Computed values

Si2C (Fd-3m) | PET-OMat-S (machine-learned potential) | unit-cell volume 542.4 Å³ | number of formula units Z 16
monoclinic Rb₈WMo₈Sb₆TeO₄₈ (C2) | r²SCAN | unit-cell volume 2233 Å³ | number of atoms in the cell 144 | volume per atom 15.51 Å³
Sn3Si4C5Ge2 (Cm) | PBEsol | unit-cell volume (Z = 2) 422.2 Å³
rhombohedral HfZr₃CN₃ (R3m) | r²SCAN | unit-cell volume (hexagonal axes, 24 atoms) 292.6 Å³